DFT results

r²SCAN+SOC gives ZrAuCu4 [#191] a conventional cell volume (6 atoms) of 86.86 Å³.
r²SCAN gives Pd3Bi2Sb2 [#12] a unit cell volume of 326.6 Å³ and a number of formula units Z of 2.
r²SCAN gives Cr2TiSe4 [#12] a unit cell volume of 284.3 Å³ and a number of atoms in the cell of 14.
GGA-PBEsol gives HgZn4S4Se [#44] a unit cell volume of 418.9 Å³ and a number of formula units Z of 2.
GGA-PBEsol gives BaLaN4 [#5] a volume of the conventional unit cell (12 atoms) of 188.9 Å³.
SCAN+rVV10 predicts that Ta2W3Al2 [#166] has a cell volume V (hexagonal axes, Z = 3) of 334.0 Å³ and a volume per atom of 15.90 Å³.
GGA-PBEsol gives Cd2ZnSeSTe [#8] a volume of the conventional unit cell of 646.7 Å³ and a number of atoms in the cell of 24.
GGA-PBEsol gives Y2Ag2In3 [C2/m] a unit cell volume of 318.0 Å³ and a number of formula units Z of 2.